Computed values

Ba<sub>5</sub>F<sub>20</sub>Nb<sub>3</sub>O<sub>3</sub> (space group P6<sub>3</sub>/m) / r2SCAN / specific heat c<sub>v</sub> at 298 K: 0.471 kJ/(kg K)
CrO<sub>4</sub>Rb<sub>2</sub> (space group Pnma) / r2SCAN / specific heat c<sub>v</sub> at 298 K: 0.478 kJ/(kg K)
BeHg<sub>3</sub>Te<sub>4</sub> (space group I-42m) / r²SCAN+rVV10 / specific heat c<sub>v</sub> at 298 K: 0.169 kJ/(kg K)
Sr2TaN3 (space group C2/c) / r2SCAN / specific heat c<sub>v</sub> at 298 K: 0.305 kJ/(kg K)
AlGa<sub>2</sub>InO<sub>6</sub> (space group C2/c) / r2SCAN / specific heat c<sub>v</sub> at 298 K: 0.479 kJ/(kg K)
TlGdSe2 (space group R-3m) / r²SCAN+rVV10 / specific heat c<sub>v</sub> at 298 K: 0.188 kJ/(kg K)
AlBaGeH (space group P3m1) / r2SCAN / specific heat c<sub>v</sub> at 298 K: 0.315 kJ/(kg K)
alpha-N<sub>3</sub>Rb (space group I4/mcm) / r2SCAN / specific heat c<sub>v</sub> at 298 K: 0.571 kJ/(kg K)
BaCa<sub>2</sub>O<sub>7</sub>Zr<sub>2</sub> (space group Imm2) / r2SCAN / specific heat c<sub>v</sub> at 298 K: 0.476 kJ/(kg K)
HK (space group Fm-3m) / r2SCAN / specific heat c<sub>v</sub> at 298 K: 0.931 kJ/(kg K)
C7H6BFO3 (space group P-1) / r²SCAN+rVV10 / specific heat c<sub>v</sub> at 298 K: 1.07 kJ/(kg K)
AgCaTe<sub>3</sub>Y (space group Pnma) / r²SCAN+rVV10 / specific heat c<sub>v</sub> at 298 K: 0.235 kJ/(kg K)